Computed values

crystal  symmetry  system  theory  remark  result
δ′-SrSiO3  P21/c  Li on Sr's site, site 4e at 0.22 0.1 0.13  r2SCAN with HSE06 band edges  further charges may be stable  no-phonon line energy for electron trapping by the defect in charge state 0 4.91 eV; lattice reorganization energy λ (e⁻ capture, initial q = 0) 1.64 eV; average vibrational quantum for electron capture by a centre of charge 0 66 meV; HR factor S, lower limit (e⁻ capture, charge state 0) 24.8; classical NMP barrier (e⁻ capture, initial charge state 0) 1.64 eV; free-to-bound emission peak (radiative electron capture, initial q = 0) 3.28 eV
SnGe4Si7  Cm  -1% biaxial strain in the (010) plane  GW (G0W0 from PBE)  doubtful  calculated VBM–CBM gap 0.50 eV
Al5Mg7La(110)  Imm2, no. 44  -  DFT-r2SCAN  -  surface formation energy 0.85 J/m^2
ScVO8Se2  P2_1/c, no. 14  Cl_O, Wyckoff position 4e (0.42, 0.06, 0.13), at the chemical potential limit most favorable to the defect  r2SCAN with HSE06 band edges  -  energy of defect formation with the Fermi level at the gap centre 1.07 eV